Computed values

compound  symmetry  case  theory  remark  highest zone-center phonon [cm⁻¹]
L21 AlCo<sub>2</sub>Cr  -  ε<sub>biax</sub> = +1% in the (001) plane  PBEsol  without LO-TO splitting  363
BaRbF<sub>3</sub>  R3c  -  PBEsol  without LO-TO splitting  360
Ti3V2O9  C2/c  -  r2SCAN+U  without LO-TO splitting  801
Zn<sub>3</sub>BeTe<sub>4</sub>  P-43m  +3% (001) biaxial strain, out-of-plane dimension fixed  BLYP+D3(BJ)-ATM  without LO-TO splitting  390
AlPt<sub>2</sub>Ca<sub>2</sub>  Immm  -  PET-OMat-S (machine-learned potential)  without LO-TO splitting  339
Pt2AgAu5  I4/mmm  -3% uniaxial strain along [110], other dimensions held  r2SCAN  without LO-TO splitting  183
Pt<sub>2</sub>Co<sub>3</sub>Fe<sub>4</sub>  Imm2  -  EAM (force field)  without LO-TO splitting  273
Ir<sub>2</sub>ZnSe<sub>4</sub>  Fd-3m  -  r2SCAN  without LO-TO splitting  250
In<sub>3</sub>Ni<sub>2</sub>RuMg<sub>3</sub>  P-62m  -  MACE-MPA-0 (machine-learned potential)  without LO-TO splitting  268
HfTa<sub>2</sub>AsP<sub>2</sub>  Amm2  -  PET-MAD-S 1.6 (machine-learned potential)  without LO-TO splitting  369
CoAsS<sub>4</sub>  C2/m  -  rVV10  without LO-TO splitting  355
ordered Cd<sub>0.25</sub>Zn<sub>0.75</sub>S<sub>0.625</sub>Te<sub>0.375</sub>  P3m1  -  PET-MAD-S 1.6 (machine-learned potential)  without LO-TO splitting  325